Simulation summary

r2SCAN+rVV10 predicts that MgIn4ON4 [Cmc21] has a conventional cell volume of 592.8 Å³, a number of atoms in the cell of 40 and a volume per atom of 14.82 Å³.

r²SCAN gives La2Pd3CuAl4 [P-4m2] a conventional cell volume (10 atoms) of 195.3 Å³.

GGA-PBEsol gives tetragonal Pt3Cu [I4/mmm, No. 139] a conventional cell volume of 113.7 Å³ and a number of atoms in the cell of 8.

r²SCAN predicts that Sr2Sb2O7 weberite has a conventional cell volume (44 atoms) of 600.2 Å³ and a volume per atom of 13.64 Å³.

N12 gives trigonal BaSrMgH6 [P3m1, No. 156] a conventional cell volume (Z = 1) of 113.4 Å³.

HSE gives hexagonal LiSiC [P63/mmc, No. 194] a conventional cell volume (12 atoms) of 147.1 Å³.

PET-OMat-S (machine-learned potential) gives NbIrCoAl [F-43m] a conventional cell volume of 233.9 Å³ and a number of atoms in the cell of 16.

r²SCAN predicts that cubic Hf4BN3 [Pm-3m, No. 221] has a conventional cell volume (Z = 1) of 96.64 Å³.

SevenNet-l3i5 (machine-learned potential) predicts that tetragonal Mg2ZrFeRh4 [P4/mmm, No. 123] has a conventional cell volume (8 atoms) of 124.5 Å³ and a volume per atom of 15.56 Å³.

PBE+D3 predicts that Se [P3121] has a conventional cell volume of 76.95 Å³ and a number of atoms in the cell of 3.

GGA-PBE gives cubic ErNi4As12 [Im-3, No. 204] a conventional cell volume of 610.6 Å³, a number of atoms in the cell of 34 and a volume per atom of 17.96 Å³.

r2SCAN+D4 gives orthorhombic NbOI2 [Pmn21, No. 31] a conventional cell volume (Z = 4) of 443.0 Å³.

GGA-PBE gives orthorhombic PdGe a conventional cell volume of 132.4 Å³ and a number of formula units Z of 4.

GGA-PBEsol gives rhombohedral Cd3HgSTe3 [R3m, No. 160] a conventional cell volume (hexagonal axes, 24 atoms) of 603.5 Å³.

GGA-PBEsol predicts that orthorhombic MgSe [Pmmn, No. 59] has a conventional cell volume (Z = 6) of 337.7 Å³.

GGA-PBE gives orthorhombic HgZnSeTe [Amm2, No. 38] a conventional cell volume (8 atoms) of 216.0 Å³.

RPBE gives hexagonal KMo2AgC2 [P-6m2, No. 187] a conventional cell volume of 97.64 Å³ and a number of atoms in the cell of 6.

r²SCAN gives orthorhombic Cd3SSeTe [Imm2, No. 44] a conventional cell volume (12 atoms) of 285.6 Å³.

GGA-PBEsol predicts that Pb2CrReO6 [Fm-3m] (remark: doubtful) has a conventional cell volume of 476.3 Å³ and a number of atoms in the cell of 40.

MACE-MPA-0+D3(BJ) (machine-learned potential) gives tetragonal Pb3ZrTi2O9 [P4/mmm, No. 123] a conventional cell volume (15 atoms) of 197.2 Å³ and a volume per atom of 13.15 Å³.

GGA-PBEsol predicts that rock-salt ScSe [Fm-3m] has a conventional cell volume of 157.5 Å³ and a number of atoms in the cell of 8.

GGA-PBEsol gives rhombohedral NiSiP2 [R3m, No. 160] a conventional cell volume (hexagonal axes, 12 atoms) of 198.4 Å³.

r²SCAN gives hexagonal MnRuAs [P-62m, No. 189] a conventional cell volume of 132.8 Å³, a number of atoms in the cell of 9 and a volume per atom of 14.76 Å³.

GGA-PBEsol gives tetragonal Pb2ZrSnO6 [I4mm, No. 107] a conventional cell volume of 280.2 Å³ and a number of atoms in the cell of 20.